* orthorhombic NiCuGa6 (Cmmm): r2SCAN meta-GGA interband ε2 (0.5 eV) 62, interband ε2 (0.75 eV) 43, interband ε2 (1 eV) 31, interband ε2 (1.25 eV) 30, interband ε2 (1.5 eV) 31, interband ε2 (2 eV) 36
* rhombohedral MoTeO6 (R-3), H in an interstitial position, in equilibrium with the competing phases the host would decompose into: r2SCAN with HSE06 band edges formation energy with Fermi level at valence band top (charge +1) -2.11 eV, formation energy with Fermi level at valence band top (charge -1) 3.36 eV